DFT results

| compound | symmetry | theory | remark | M$_{tot}$ per f.u. [μ_B] |
|---|---|---|---|---|
| Co$_{3}$MgO$_{4}$ | Amm2 | r2SCAN | not the ground state | 9.00 |
| RbFeCl3 | C2/c | r2SCAN+U+rVV10 | - | 0.00 |
| F$_{4}$MnNi | P2$_{1}$2$_{1}$2 | r2SCAN+U | - | 0.00 |
| Mg4Co3IrSn4 | I-42m | PBEsol | another spin order may be lower | 0.52 |
| CuMnSe$_{2}$ | P$\bar{4}$2m | r2SCAN | - | 4.0 |
| cubic perovskite CsF$_{3}$Yb | - | PBE0 | - | 0.00 |
| LiNaTa$_{4}$Te$_{3}$ | Cmcm | r2SCAN | - | 0.00 |
| Nb$_{2}$S$_{3}$Se | P$\bar{3}$m1 | PBEsol | - | 0.00 |